Calculated properties

ordered Mg<sub>0.75</sub>Zn<sub>0.25</sub>S [P-43m]
functional: the RPA on formation and cohesion (on r2SCAN's orbitals)
formation energy by the RPA: -1.53 eV per atom
cohesive energy by the RPA: 3.55 eV per atom